Computed values

- AlB2P3 (space group P3m1): PBEsol unit cell volume 85.45 Å³, number of formula units Z 1
- orthorhombic BiAlSe3 (space group Cmc21): r²SCAN+rVV10 unit cell volume 566.8 Å³, number of atoms in the cell 20
- ZnAl5 (space group Cmmm): r2SCAN volume of the unit cell 188.8 Å³, number of atoms in the cell 12
- orthorhombic Fe5CoPdPt3 (space group Pmm2): PET-OMat-S (machine-learned potential) unit cell volume 134.6 Å³, number of atoms in the cell 10
- monoclinic Pb6Bi3IBr2 (space group C2/m): r2SCAN cell volume V 862.1 Å³, number of atoms in the cell 24, volume per atom 35.92 Å³
- orthorhombic TaAu5 (space group Amm2): EAM (force field) conventional cell volume (12 atoms) 209.6 Å³
- hexagonal MoAsTe (space group P63/mmc): r²SCAN+D4 unit cell volume (Z = 4) 268.0 Å³
- CsCl-type CsAu (space group Pm-3m): r2SCAN volume of the conventional unit cell (Z = 1) 78.10 Å³
- trigonal WSSe (space group P-3m1): PET-OMat-S+D3(BJ) (machine-learned potential) unit cell volume 112.8 Å³, number of formula units Z 2
- tetragonal Zn2PF (space group I-42d): r2SCAN volume of the unit cell 278.6 Å³, number of formula units Z 4, volume per atom 17.41 Å³
- trigonal TiMoN2 (space group P-3m1): PET-OMAD-S (machine-learned potential) unit-cell volume 38.45 Å³, number of atoms in the cell 4
- FeNiSi2 (space group P4/mmm): mBEEF cell volume V 42.31 Å³, number of formula units Z 1
- tetragonal ZrNbN2 (space group P4/mmm): PET-MAD-S 1.6 (machine-learned potential) volume of the unit cell (Z = 1) 45.98 Å³
- tetragonal K2TlPO4 (space group I-42m): AM05 unit-cell volume (Z = 2) 289.5 Å³, volume per atom 18.09 Å³
- cubic Cr5O12 (space group P213): r²SCAN+U cell volume V 1034 Å³, number of atoms in the cell 68, volume per atom 15.20 Å³
- Hf3Ti (space group P-6m2): r2SCAN unit cell volume 84.40 Å³, number of atoms in the cell 4